Crystal	Space group	Theory	Bulk modulus [GPa]
MgNi3P2	Amm2, #38	r2SCAN meta-GGA	146
Co6SbSi	P4/mmm, #123	MACE-MPA-0 (machine-learned potential)	180
Al5BaMg7	Imm2, #44	r2SCAN meta-GGA	49
In4Sn3O12	P-1	r²SCAN+rVV10	186
Hf2Zr2SiC2	Cmcm	PET-MAD-S 1.6 (machine-learned potential)	157
BaNi8P4	I4/m, #87	r2SCAN meta-GGA	154
ZnVSi2O6	C2/c	r²SCAN+U	107
BiGa2Sc8	C2/m, #12	r2SCAN meta-GGA	66
As2P	Cm, #8	r²SCAN+rVV10	31
C10H18O4	P-1, #2	r²SCAN+rVV10	14
cubic dititanium carbide	-	r2SCAN meta-GGA	148
OTi3Zn	Cmcm, #63	r2SCAN meta-GGA	159
NiIr6Ge14	Im-3m	r2SCAN meta-GGA	161
Ba2RuO2Se2	C2/m	r2SCAN meta-GGA	55
CeIr2Si2	P4/nmm, #129	r2SCAN meta-GGA	177
F6GeZr	P2/c, #13	r²SCAN+rVV10	44
Ag2CaMg	R-3m, #166	r2SCAN meta-GGA	33
Cl6Rb2Si	Fm-3m, #225	r²SCAN+rVV10	19
PdSbSr	P63/mmc, #194	r²SCAN+rVV10	62
CaO4Ru	P-1, #2	r2SCAN meta-GGA	84
Fe4Mn	I4/m, #87	r2SCAN meta-GGA	147
HfIr4Y3	P4/mmm, #123	r2SCAN meta-GGA	155
BaBe2N2	I4/mcm	r2SCAN meta-GGA	105
F3InMn	Pm-3m, #221	r²SCAN+U	74
TiW4	I4/m, #87	PET-MAD-S 1.6 (machine-learned potential)	209
Li2O5S2Sc2Sr3	I4/mmm, #139	r2SCAN meta-GGA	81
NSb3Sc5	P63/mcm, #193	r2SCAN meta-GGA	87
Al4Co3Mn	P4/mmm, #123	PET-OMat-S (machine-learned potential)	162
B4Ru5Y2	Fmmm, #69	r2SCAN meta-GGA	197
C5Si3Ti2	Imm2, #44	PET-OMat-S (machine-learned potential)	180
Zr3Mn2Ni	P4/mmm	r2SCAN meta-GGA	98
PbMg4SeTe4	I4/mmm	DFT (PBEsol)	50